Ag2 Ca5 Pt2 (Cmce, #64) was studied in r2SCAN, where its density of states at the Fermi level equals 0.50 per eV per atom. Within r2SCAN+rVV10, Co (0001)/Sr-terminated orthorhombic perovskite-type SrZrO₃ (101) is found to have an interfacial spacing d of 2.52 angstrom. Within PBEsol, Ag1 Pd1 Sc2 (P4/mmm, #123) is found to have a ΔH_f of -0.60 eV per atom. Ba1 Na1 O9 P3 (P2₁2₁2₁, #19) (T = 300 K) was studied in r2SCAN, where its lattice contribution to the thermal conductivity along a within one grain of size 100 nm equals 0.72 W/(m K), its b-axis lattice thermal conductivity of a single 100 nm grain equals 0.95 W/(m K) and its lattice thermal conductivity along the c axis within a single 100 nm grain equals 0.84 W/(m K). Ga1 Mn1 Pd1 Pt1 (I-4m2, #119) was studied in r2SCAN, where its computed energy band gap equals 0.00 eV. Within r2SCAN, Al1 Cu2 Ga1 S4 (I-4, #82) (T = 600 K) is found to have a median mean free path of heat-carrying phonons of 120 nm, a median heat-carrier speed of 3.1 km/s and a median relaxation time τ of the heat carriers of 38 ps. Ba4 Cu2 F1 Mg1 O5 Sc1 Se1 Te1 (P4/nmm, #129) was studied in HSE06+D3, where its total magnetic moment per atom equals 0.00 Bohr magnetons per atom. Within r2SCAN, Al5 Co6 Zr1 (Cmmm, #65) is found to have a zirconium electric field gradient (V_zz) of 0.44 ×10²¹ V/m², an asymmetry parameter η of the Zr EFG tensor of 0.30, a magnitude of the Zr quadrupole coupling constant of 1.89 MHz and a highest ν_NQR(Zr) of 0.557 MHz. pyrochlore Mn₂Sb₂O₇ (T = 300 K) was studied in r2SCAN+U, where its phonon thermal conductivity (κ_ph) equals 2.5 W/(m K), its lattice thermal conductivity κ_pure of isotopically pure material equals 2.5 W/(m K), its lattice thermal conductivity at a grain size of 100 nm equals 2.1 W/(m K), its lattice thermal diffusivity equals 0.95 mm²/s, its constant-volume heat capacity equals 2.67 MJ/(m³ K) and its heat-capacity-weighted anharmonic linewidth-to-frequency ratio in percent equals 6.0. Within r2SCAN+rVV10, Ge2 Pt1 S2 Te2 (C2/m, #12) is found to have an average partial charge on platinum by Bader partitioning of -0.57 e, an average partial charge on germanium by Bader partitioning of 0.83 e, an average partial charge on tellurium by Bader partitioning of 0.22 e and an average partial charge on sulfur by Bader partitioning of -0.77 e. Within r2SCAN+rVV10, orthorhombic GeS (100) on an α-Li₂O (111) substrate is found to have a work of interfacial separation of 0.40 J/m², a shortest interatomic distance across the interface of 2.70 angstrom and a dipole potential step across the interface of 0.57 eV. Within r2SCAN+rVV10, CsYbI3 (Pnma) is found to have a Pugh's ratio B/G of 2.19, a compressional wave velocity of 2.41 km/s, a transverse acoustic velocity of 1.28 km/s, a mean sound velocity v_m of 1.43 km/s, a θ_Debye of 121 K and a minimum lattice contribution to the thermal conductivity of 0.22 W/(m K).